At the r2SCAN level, Cd₂Zn₄SeS₅ (P1) (+2% [001] uniaxial strain) shows an E(ε) − E(0) of 2.088 meV per atom and a longitudinal stress in uniaxial tension (+) or compression (−) of 1.550 GPa.

At the WC level, Cs₃AgTe (cesium silver telluride) (P6₃/m) (-1.5% [0001] uniaxial strain) shows an E(ε) − E(0) of 1.808 meV per atom and a longitudinal stress in uniaxial tension (+) or compression (−) of -0.586 GPa.

At the PET-OMAD-S (machine-learned potential) level, K₂Ga₂As₃ (potassium gallium arsenide) (P2₁/c) (+2.25% [100] uniaxial strain) shows an E(ε) − E(0) of 2.291 meV per atom and a longitudinal stress in uniaxial tension (+) or compression (−) of 1.250 GPa.

According to MEAM (force field), Ni₅Cu₇ intermetallic (P3m1) ((0001) in-plane biaxial strain of +2.4%, no out-of-plane cell relaxation) has an E(ε) − E(0) of 14.63 meV per atom and a half-trace of the in-plane stress tensor (compression negative) of 7.963 GPa.

According to MACE-MPA-0 (machine-learned potential), B2 NiMn (Pm-3m) (+4.5% uniaxial strain along [111], other dimensions held) has an E(ε) − E(0) of 22.35 meV per atom and a longitudinal stress in uniaxial tension (+) or compression (−) of 11.74 GPa.

According to PBEsol, Sc₃In₂Al₂N₇ (scandium indium aluminum nitride) (R3̄m) ((0001) in-plane biaxial strain of +2%, no out-of-plane cell relaxation) has an E(ε) − E(0) of 13.73 meV per atom and a half-trace of the in-plane stress tensor (compression negative) of 9.809 GPa.

According to r2SCAN, Ba3In2O6 (I4/mmm) (+2% biaxial strain in the (110) plane) has an E(ε) − E(0) of 8.347 meV per atom and a half-trace of the in-plane stress tensor (compression negative) of 3.731 GPa.

At the MACE-MPA-0 (machine-learned potential) level, TiWCoCu intermetallic (Pmmm) (+1% [001] uniaxial strain) shows an E(ε) − E(0) of 0.336 meV per atom and a longitudinal stress in uniaxial tension (+) or compression (−) of 0.740 GPa.